crystal	space group	functional	isochoric heat capacity (50 K) [J/(mol K)]	isochoric heat capacity (100 K) [J/(mol K)]	isochoric heat capacity (200 K) [J/(mol K)]	isochoric heat capacity (298 K) [J/(mol K)]	isochoric heat capacity (600 K) [J/(mol K)]	isochoric heat capacity (1000 K) [J/(mol K)]
YCo$_{3}$O$_{6}$	C2/m	r²SCAN+U	13	46	121	172	225	240